Calculated properties

- Ti6PtSn [Pm-3]: DFT (PBEsol) bulk elastic modulus 145 GPa
- La2Zn3In3 [#47]: DFT (r2SCAN) bulk elastic modulus 54 GPa